Simulation summary

Calculations on SrSnO3 [Imma] with vdW-DF-C09 yield a volume of the conventional unit cell (20 atoms) of 270.0 Å³.
Calculations on Ca2N [R-3m] with LDA yield a unit-cell volume (hexagonal axes) of 201.0 Å³ and a number of formula units Z of 3.
With MACE-MPA-0 (machine-learned potential), we obtain for Mg2HfS3O [Cm] a cell volume of 296.4 Å³ and a number of atoms in the cell of 14.
With r2SCAN+rVV10, we obtain for platinum disulfide [Pbca] a unit cell volume of 240.0 Å³ and a number of formula units Z of 4.
With r2SCAN, we obtain for VCoPt [Imm2] a unit cell volume of 78.48 Å³, a number of formula units Z of 2 and a volume per atom of 13.08 Å³.
Calculations on alpha-MoSi2 [I4/mmm] with SCAN yield a unit cell volume (6 atoms) of 79.80 Å³ and a volume per atom of 13.30 Å³.
Calculations on YGaO3 [P63/mmc] with HSE06 yield a cell volume (Z = 2) of 123.2 Å³.
With r2SCAN+D3(BJ), we obtain for Na2Ca2AsP [P-4m2] a volume of the conventional unit cell of 156.4 Å³ and a number of formula units Z of 1.
With HSE06, we obtain for Pb2SrCaSe4 [P2/m] a unit cell volume of 233.3 Å³, a number of formula units Z of 1 and a volume per atom of 29.17 Å³.
With PET-MAD-S 1.6+D3(BJ) (machine-learned potential), we obtain for In4TeSeS2 [Cm] a volume of the conventional unit cell of 472.2 Å³ and a number of atoms in the cell of 16.
Calculations on LuYO2(O2) [P3m1] with r2SCAN+rVV10 yield a unit cell volume (Z = 1) of 78.60 Å³.
With PBE+U, we obtain for Sr3TiV2O9 [P-3m1] a volume of the conventional unit cell (Z = 2) of 376.2 Å³.
With PBEsol, we obtain for A15 Nb3Ga a unit-cell volume (Z = 2) of 134.0 Å³ and a volume per atom of 16.76 Å³.
Calculations on Rb6In3As5 [Cmce] with r2SCAN+rVV10 yield a unit cell volume of 3800 Å³ and a number of formula units Z of 8.
Calculations on RuAl2 [Pnma] with HSE12 yield a volume of the conventional unit cell of 164.0 Å³ and a number of formula units Z of 4.
With r2SCAN, we obtain for Hf2GaZn3 [R-3m] a unit cell volume (hexagonal axes, 18 atoms) of 290.8 Å³.
Calculations on TaMnNi3Rh3 [Amm2] with PBEsol yield a cell volume (Z = 2) of 202.7 Å³ and a volume per atom of 12.67 Å³.
Calculations on CdZnSn2O6 [R3] with MACE-MPA-0 (machine-learned potential) yield a volume of the conventional unit cell (hexagonal axes, 30 atoms) of 379.7 Å³ and a volume per atom of 12.66 Å³.
Calculations on Ta4N3 [Fmmm] with HSEsol yield a unit cell volume of 320.7 Å³ and a number of atoms in the cell of 28.
Calculations on Ag2InGaO4 [P312] with r2SCAN yield a cell volume (24 atoms) of 320.6 Å³.
Calculations on Sn5C4Ge [I-4] with PET-MAD-S 1.6 (machine-learned potential) yield a unit cell volume of 361.9 Å³ and a number of formula units Z of 2.
With r2SCAN+rVV10, we obtain for Ti2Se5 [P-3m1] a conventional cell volume (Z = 3) of 470.0 Å³.
Calculations on Rb7BaSbTe3 [Immm] with r2SCAN+rVV10 yield a unit cell volume of 2437 Å³ and a number of formula units Z of 4.
With EAM (force field), we obtain for Fe3CoPt4 [P4/mmm] a cell volume V (Z = 1) of 102.8 Å³.
With HISS, we obtain for SrRu2Ge2 [I4/mmm] a cell volume V of 190.4 Å³ and a number of atoms in the cell of 10.
With MACE-MPA-0 (machine-learned potential), we obtain for MoMnNi2 [I4/mmm] a cell volume V of 97.98 Å³, a number of atoms in the cell of 8 and a volume per atom of 12.25 Å³.
Calculations on Ta2PtGa3 [R-3m] with HSE06 yield a conventional cell volume (hexagonal axes, Z = 3) of 278.3 Å³.
Calculations on TlAg [Pm-3m] with PBEsol yield a unit cell volume (2 atoms) of 43.46 Å³.
With r2SCAN+rVV10, we obtain for Ta3Ru [Cmcm] a volume of the conventional unit cell of 266.8 Å³, a number of atoms in the cell of 16 and a volume per atom of 16.67 Å³.
With r2SCAN+D4, we obtain for Sc2TeI2 [R-3m] a unit cell volume (hexagonal axes) of 460.8 Å³ and a number of atoms in the cell of 15.
Calculations on Ru4Co2NiAl7 [C2/m] with PET-OMat-S (machine-learned potential) yield a conventional cell volume of 358.7 Å³ and a number of formula units Z of 2.
Calculations on SrAu2GaSn [Imm2] with HSE06 yield a unit cell volume of 232.9 Å³ and a number of atoms in the cell of 10.